Simulation summary

At the PBEsol+DMFT level, Fe2In3 in P-3m1 shows an electronic heat capacity coefficient γ of 156.45 mJ/(mol K²).
According to r2SCAN+rVV10, As₀.₃₂Se₀.₃₁S₀.₁₉Ge₀.₁₈ glass (remark: a learned potential made the glass) has a vibrational entropy at 300 K of 4.46 k_B per atom and a zero-point energy of 31.8 meV/atom.
At the r²SCAN level, EuGaN in P4/nmm shows an energy above hull of 0.0 meV/atom, a cohesive energy of 4.20 eV/atom, a states at Fermi level of 0.65 per eV per atom, an unenhanced Sommerfeld coefficient of 4.62 mJ/(mol K²) and a density of 7.72 g/cm³.
At the PBEsol+DMFT level, LuMgTi₄Co₆ in I4/mmm shows an electronic heat capacity coefficient γ of 43.82 mJ/(mol K²).
At the PBEsol+DMFT level, RuCo₄Ag₃ in Pmmm shows an electronic heat capacity coefficient γ of 195.36 mJ/(mol K²).
At the r2SCAN+U level, GeV₂O₆ in P-1 shows a vibrational entropy (50 K) of 4.5 J/(mol K), a vibrational entropy (100 K) of 22.5 J/(mol K), a vibrational entropy (200 K) of 77.4 J/(mol K), a vibrational entropy (298 K) of 133.2 J/(mol K), a vibrational entropy (600 K) of 261.9 J/(mol K) and a vibrational entropy (1000 K) of 369.9 J/(mol K).
According to r²SCAN, YIrZn in Cmcm has an energy above hull of 16 meV/atom, a cohesive energy of 4.97 eV/atom, a states at Fermi level of 0.47 per eV per atom, an unenhanced Sommerfeld coefficient of 3.33 mJ/(mol K²), a density of 10.17 g/cm³ and a formation energy with spin-orbit coupling of -0.718 eV/atom.
At the r2SCAN, harmonic, at constant volume level, ordered In₀.₅Al₀.₅N in Pna2₁ shows a harmonic heat capacity at 298 K by r2SCAN of 34.4 J/(mol K).